DFT results

Ba5Re3O15Cl in P63cm; r2SCAN meta-GGA; rms displacement at 298 K (Cl, c): 0.167 Å; rms displacement at 298 K (Cl, perpendicular to c): 0.141 Å
Pb2TeO5 in C2/c, no. 15; r2SCAN meta-GGA; rms displacement at 298 K (O, a): 0.113 Å; rms displacement at 298 K (O, b): 0.107 Å; rms displacement at 298 K (O, c): 0.099 Å
Ho2O2S (holmium oxysulfide) in P-3m1, no. 164; r2SCAN meta-GGA; rms displacement at 298 K (Ho, c): 0.062 Å; rms displacement at 298 K (Ho, perpendicular to c): 0.061 Å; rms displacement at 298 K (O, c): 0.070 Å; rms displacement at 298 K (O, perpendicular to c): 0.073 Å; rms displacement at 298 K (S, c): 0.068 Å; rms displacement at 298 K (S, perpendicular to c): 0.074 Å
Cu2ScO4 in C2/c, no. 15; r2SCAN meta-GGA; rms displacement at 298 K (Cu, a): 0.067 Å; rms displacement at 298 K (Cu, b): 0.059 Å; rms displacement at 298 K (Cu, c): 0.067 Å; rms displacement at 298 K (Sc, a): 0.066 Å; rms displacement at 298 K (Sc, b): 0.068 Å; rms displacement at 298 K (Sc, c): 0.066 Å
Gd2Zn(SO4)2(TeO3)2 in P-1, no. 2; r2SCAN meta-GGA; rms displacement at 298 K (O, a): 0.117 Å; rms displacement at 298 K (O, b): 0.111 Å; rms displacement at 298 K (O, c): 0.106 Å
dehydroxylated pyrophyllite (Al2Si4O11); r2SCAN+rVV10; rms displacement at 298 K (Al, a): 0.073 Å; rms displacement at 298 K (Al, b): 0.070 Å; rms displacement at 298 K (Al, c): 0.079 Å; rms displacement at 298 K (Si, a): 0.073 Å; rms displacement at 298 K (Si, b): 0.070 Å; rms displacement at 298 K (Si, c): 0.074 Å
TbInO3 in P63cm; r2SCAN meta-GGA; rms displacement at 298 K (Tb, c): 0.067 Å; rms displacement at 298 K (Tb, perpendicular to c): 0.062 Å; rms displacement at 298 K (In, c): 0.059 Å; rms displacement at 298 K (In, perpendicular to c): 0.068 Å; rms displacement at 298 K (O, c): 0.075 Å; rms displacement at 298 K (O, perpendicular to c): 0.077 Å
Ba2CuGaS4 in P2_1/m, no. 11; r2SCAN meta-GGA; rms displacement at 298 K (Ba, a): 0.102 Å; rms displacement at 298 K (Ba, b): 0.145 Å; rms displacement at 298 K (Ba, c): 0.088 Å; rms displacement at 298 K (Cu, a): 0.119 Å; rms displacement at 298 K (Cu, b): 0.149 Å; rms displacement at 298 K (Cu, c): 0.118 Å
SrGeOSe2 in P2_12_12_1, no. 19; r2SCAN meta-GGA; rms displacement at 298 K (O, a): 0.110 Å; rms displacement at 298 K (O, b): 0.107 Å; rms displacement at 298 K (O, c): 0.119 Å; rms displacement at 298 K (Se, a): 0.136 Å; rms displacement at 298 K (Se, b): 0.117 Å; rms displacement at 298 K (Se, c): 0.128 Å
CsZnBP2O8 in P-1, no. 2; r2SCAN meta-GGA; rms displacement at 298 K (Cs, a): 0.153 Å; rms displacement at 298 K (Cs, b): 0.155 Å; rms displacement at 298 K (Cs, c): 0.170 Å; rms displacement at 298 K (Zn, a): 0.108 Å; rms displacement at 298 K (Zn, b): 0.105 Å; rms displacement at 298 K (Zn, c): 0.099 Å
Ga4TiO8 in C2/m; r2SCAN meta-GGA; rms displacement at 298 K (Ga, a): 0.064 Å; rms displacement at 298 K (Ga, b): 0.058 Å; rms displacement at 298 K (Ga, c): 0.065 Å; rms displacement at 298 K (Ti, a): 0.090 Å; rms displacement at 298 K (Ti, b): 0.075 Å; rms displacement at 298 K (Ti, c): 0.077 Å
Mg6Sn2Si in Immm, no. 71; r2SCAN meta-GGA; rms displacement at 298 K (Mg, a): 0.108 Å; rms displacement at 298 K (Mg, b): 0.107 Å; rms displacement at 298 K (Mg, c): 0.108 Å; rms displacement at 298 K (Sn, a): 0.091 Å; rms displacement at 298 K (Sn, b): 0.088 Å; rms displacement at 298 K (Sn, c): 0.090 Å
La2ZnTiO6 in P21/c; r2SCAN meta-GGA; rms displacement at 298 K (Ti, a): 0.065 Å; rms displacement at 298 K (Ti, b): 0.067 Å; rms displacement at 298 K (Ti, c): 0.065 Å; rms displacement at 298 K (O, a): 0.084 Å; rms displacement at 298 K (O, b): 0.088 Å; rms displacement at 298 K (O, c): 0.085 Å
CdHPO3 (cadmium phosphite) in R-3, no. 148; r2SCAN meta-GGA; rms displacement at 298 K (O, c): 0.113 Å; rms displacement at 298 K (O, perpendicular to c): 0.114 Å
PdSiSe3 in C2/m, no. 12; r2SCAN+rVV10; rms displacement at 298 K (Se, a): 0.150 Å; rms displacement at 298 K (Se, b): 0.092 Å; rms displacement at 298 K (Se, c): 0.118 Å
Ca5Al2P6 in Pbam; r2SCAN meta-GGA; rms displacement at 298 K (Ca, a): 0.090 Å; rms displacement at 298 K (Ca, b): 0.093 Å; rms displacement at 298 K (Ca, c): 0.096 Å; rms displacement at 298 K (Al, a): 0.088 Å; rms displacement at 298 K (Al, b): 0.089 Å; rms displacement at 298 K (Al, c): 0.081 Å